| crystal | symmetry | system | method | result | experimental value |
|---|---|---|---|---|---|
| beryllium | #194 | - | HSEsol | c33 405 GPa; c44 182 GPa; c66 150 GPa | C33 349 GPa (single crystal), C44 166 GPa (single crystal), C66 132.8 GPa (hcp, 300 K) |
| C1 S2 Sc4 | #65 | - | r2SCAN | L* value 61; colour parameter a* 4; b* value -3; CIE 1976 a,b chroma 5 | - |
| InTaO4 | I41md | - | r2SCAN | formation energy relative to the convex hull 64 meV atom⁻¹; cohesive energy 6.19 eV/atom; ρ 8.09 g/cm³; heat of formation with spin-orbit effects included -2.564 eV/atom | - |
| In2 La1 Ni1 Si1 | #44 | - | PBEsol+DMFT | computed band gap 0.00 eV | - |
| Ag9 Bi1 In2 | #123 | - | r2SCAN | optical dielectric constant (real part, 633 nm) -17; imaginary part of the dielectric function at 633 nm 10 | - |
| As1 Li3 S1 Se3 | #8 | Cm ordering, 50% unlike pairs | MACE-MPA-0 (machine-learned potential) | cell volume per atom 23.9 Å³/atom | - |
| Cs1 Cu1 Te4 Tl1 V1 | #9 | - | r²SCAN+rVV10 | magnetization M 0.00 Bohr magnetons per atom | - |
| Mo1 Si1 V2(100) surface | #131 | - | r2SCAN | surface energy σ 2.90 J/m2 | - |
| InSiTe | R-3m | - | HSE06 | computed minimum direct band gap 0.91 eV | - |
| F6 Fr2 Ga1 Tl1 | #225 | - | r2SCAN | m_e* 1.40 m_e | - |
| Bi2TeS2 | R3m | - | r²SCAN and r²SCAN+rVV10 | ε_s 62.3 | - |
| Al1 Ba2 Pt1 Zn6 | #166 | - | r2SCAN | K_0 59 GPa | - |
| 2H-WSe2 | P63/mmc | P on Se's site next to a vacancy of Se | r2SCAN | pairing energy (P_Se^{×} + V_Se^{×} ⇌ (P_Se-V_Se)^{×}, energy released on pairing) 0.06 eV; pairing energy (P_Se′ + V_Se^{×} ⇌ (P_Se-V_Se)′, energy released on pairing) 0.02 eV | - |
| Cr1 Fe1 Zr1 | #12 | - | r2SCAN | product of resistivity and electron mean free path along the least favourable axis 17.2 ×10⁻¹⁶ Ω m²; spin polarization of the current 28 % | - |
| Al1 Bi1 O6 Rh1 | #163 | temp. 300 K | r2SCAN | intragranular κ_lat along the a axis (grain size 100 nm) 6.7 W m-1 K-1; lattice thermal conductivity κ_L of an individual 100 nm crystallite along the b axis 6.7 W m-1 K-1; c-axis lattice thermal conductivity of a single 100 nm grain 6.8 W m-1 K-1 | - |
| Hf2Zr6Fe | P-62m | - | r2SCAN | total DOS at the Fermi energy calculated with SOC 1.21 per eV per atom; binding energy per atom relative to free atoms (SOC included) 5.54 eV/atom | - |